Simulation summary

## Mg3ZnS4 [P-43m], S on Zn's site
r2SCAN with HSE06 band edges results
zero-phonon line for hole capture in charge state -1: 2.34 eV
dFC (hole capture, initial charge state -1): 1.01 eV
⟨ħω⟩ (h⁺ capture, initial q = -1): 21 meV
lower bound on the Huang–Rhys factor S for hole capture in charge state -1: 48.0
crossing-point barrier for nonradiative multiphonon hole capture by the center in charge state -1: 0.44 eV
photoluminescence peak energy for radiative recombination of a valence-band hole with the defect in charge state -1: 1.33 eV

## In2Pb5 [R-3m]
DFT (PBEsol) results
density of states within about 0.2 eV of the Fermi energy: 0.524 states/eV per atom

## HfAs2O7 [P2_1/c], F_{O} defect, on the 4e position, fractional coordinates 0.46, 0.07, 0.36
HSE06 hybrid DFT results
(+1/-1) thermodynamic transition level above the valence band edge: 3.33 eV
(+1/-1) thermodynamic transition level below the conduction band edge: 2.92 eV

## Na3UGe2Te6 [C2/m]
r2SCAN+rVV10 shifted to the HSE06 gap results
refractive index in the long-wavelength limit: 3.45
clamped-ion dielectric permittivity ε(∞): 11.9
n at 589 nm: 3.64
long-wavelength birefringence: 0.718
birefringence (λ = 589 nm): 0.866
optical absorption edge at 1 μm⁻¹ (direct transitions only): 1.03 eV

## PbSn2Te3 [Immm], (010) surface, 12.7 Å film
HSE06 hybrid DFT results
average nearest-neighbor distance: 2.978 Å
vertical distance between the film's topmost and bottommost nuclei: 9.728 Å
minimum atomic pair distance r_min: 2.942 Å

## Rb2OsF6 [P-3m1], V_{F}⁰ defect, 27-atom supercell, referenced to the pure elements
DFT-LDA results
remark: doubtful: it includes the strain energy of another functional's geometry
defect formation energy: 5.52 eV

## NaInGe2O6 [C2/c]
r2SCAN meta-GGA results
energy above the convex hull: 0.0 meV per atom
atomization energy per atom: 4.74 eV/atom
density: 5.01 g/cm^3

## Cs2MgBr4 [P2_1/m]
r2SCAN+rVV10 shifted to the HSE06 gap results
optical absorption edge at 1 μm⁻¹ (direct transitions only): 5.68 eV
calculated offset of the absorption onset above the band gap: 0.29 eV
optical absorption edge at 10 μm⁻¹ (direct transitions only): 6.59 eV
direct contribution to the absorption coefficient at 589 nm: 0.00 per μm
maximum theoretical PV efficiency for a 0.5-micrometer-thick absorber (direct absorption only): 0.0 %

## Ga2AlTe3 [C2/m]
r2SCAN+rVV10 shifted to the HSE06 gap results
calculated offset of the absorption onset above the band gap: 0.19 eV
optical absorption edge at 10 μm⁻¹ (direct transitions only): 2.86 eV
direct contribution to the absorption coefficient at 589 nm: 0.87 per μm
maximum theoretical PV efficiency for a 0.5-micrometer-thick absorber (direct absorption only): 18.0 %

## LaNi4Zn [Cmmm]
r2SCAN meta-GGA results
lowest optical phonon frequency at Γ (imaginary shown as negative): 88.26 1/cm

## BaSn2O3 [C2/m]
r2SCAN+rVV10 shifted to the HSE06 gap results
calculated offset of the absorption onset above the band gap: 0.92 eV
optical absorption edge at 10 μm⁻¹ (direct transitions only): 2.39 eV
direct contribution to the absorption coefficient at 589 nm: 1.8 per μm
maximum theoretical PV efficiency for a 0.5-micrometer-thick absorber (direct absorption only): 12.5 %

## MnInO3 [P6_3/mmc]
r2SCAN+U results
remark: has imaginary modes
maximum imaginary frequency in the phonon spectrum (given as negative): -41 1/cm
maximum phonon frequency: 721 1/cm

## LiY3Tl4 [R-3m]
r2SCAN meta-GGA results
DOS at the Fermi level: 0.40 per eV per atom

## ordered ZrSnS1.5Se2.5 [P3m1], Sn_{S}⁰ defect (site 3 of 3), 36-atom supercell
r2SCAN meta-GGA results
remark: doubtful: the moment doesn't fit the electron count, so bands are partly filled on this k-mesh
total spin moment ms of the cell: 2.47 μB
maximum site-projected spin moment: 0.740 μB

## Ba2CdB6O12 [R-3]
r2SCAN meta-GGA results
remark: without LO-TO splitting
highest-frequency Γ mode without LO–TO splitting: 1535 1/cm

## Ir4In3Pb3 [P2/m]
r2SCAN meta-GGA results
compression modulus: 129 GPa